First-principles data

## AgSiF6 (P-1, #2), temperature: 300 K
r²SCAN results
κ-weighted median phonon group velocity for transport along the least conductive direction: 1.9 km s⁻¹
median lifetime of the phonons responsible for heat conduction along the hardest heat-flow direction: 5.0 ps

## Ca2Pt3O8 (R-3m, #166), temperature: 600 K
r²SCAN results
median group velocity of heat-carrying phonons along the direction of highest thermal conductivity: 2.3 km s⁻¹
median lifetime of heat-carrying phonons along the direction of highest thermal conductivity: 13 ps

## rodolicoite (iron phosphate), temperature: 300 K
r2SCAN+U results
thermal-conductivity-weighted median phonon group velocity: 2.2 km s⁻¹

## β-GeS2 (P21/c), at 300 K
r2SCAN+rVV10 results
κ-weighted median phonon group velocity for transport along the least conductive direction: 1.2 km s⁻¹
median lifetime of the phonons responsible for heat conduction along the hardest heat-flow direction: 20 ps

## K2SnAs2S6 (P-3, #147), temperature: 300 K
r2SCAN+rVV10 results
median group velocity of heat-carrying phonons along the direction of highest thermal conductivity: 1.7 km s⁻¹
median lifetime of heat-carrying phonons along the direction of highest thermal conductivity: 5.1 ps

## HT-lithium cobalt oxide, temperature: 600 K
r2SCAN+U results
κ-weighted median phonon group velocity for transport along the least conductive direction: 3.2 km s⁻¹
median lifetime of the phonons responsible for heat conduction along the hardest heat-flow direction: 4.4 ps

## Sr2NbWN5 (Cmc21), at 600 K
r²SCAN results
κ-weighted median phonon group velocity for transport along the least conductive direction: 2.1 km s⁻¹
median lifetime of the phonons responsible for heat conduction along the hardest heat-flow direction: 5.6 ps

## Bi2WO6 (Pca21), at 300 K
r²SCAN results
κ-weighted median phonon group velocity for transport along the least conductive direction: 1.6 km s⁻¹
median lifetime of the phonons responsible for heat conduction along the hardest heat-flow direction: 7.9 ps

## strontium sulfate (P6_422, #181), temperature: 300 K
r²SCAN results
thermal-conductivity-weighted median phonon group velocity: 2.6 km s⁻¹

## K2CaThSe4 (P2/m, #10), temperature: 600 K
r2SCAN+rVV10 results
κ-weighted median phonon group velocity for transport along the least conductive direction: 1.1 km s⁻¹
median lifetime of the phonons responsible for heat conduction along the hardest heat-flow direction: 5.4 ps

## PtGeSeS2 (C2/m, #12), temperature: 600 K
r2SCAN+rVV10 results
κ-weighted median phonon group velocity for transport along the least conductive direction: 0.92 km s⁻¹
median lifetime of the phonons responsible for heat conduction along the hardest heat-flow direction: 28 ps

## Cs2U2O7 (C2/m), at 300 K
r²SCAN results
κ-weighted median phonon group velocity for transport along the least conductive direction: 1.5 km s⁻¹
median lifetime of the phonons responsible for heat conduction along the hardest heat-flow direction: 2.6 ps

## Sr2Sb2O5 (Pnma, #62), temperature: 300 K
r²SCAN results
median group velocity of heat-carrying phonons along the direction of highest thermal conductivity: 1.9 km s⁻¹
median lifetime of heat-carrying phonons along the direction of highest thermal conductivity: 15 ps

## Mo2Si4O7(PO4)4 (P-1), at 300 K
r2SCAN+U results
thermal-conductivity-weighted median phonon group velocity: 2.5 km s⁻¹

## nickel metasilicate (C2/c, #15), temperature: 600 K
r2SCAN+U results
κ-weighted median phonon group velocity for transport along the least conductive direction: 2.6 km s⁻¹
median lifetime of the phonons responsible for heat conduction along the hardest heat-flow direction: 2.4 ps

## SbAs2P (Pm, #6), temperature: 300 K
r2SCAN+rVV10 results
κ-weighted median phonon group velocity for transport along the least conductive direction: 1.0 km s⁻¹
median lifetime of the phonons responsible for heat conduction along the hardest heat-flow direction: 17 ps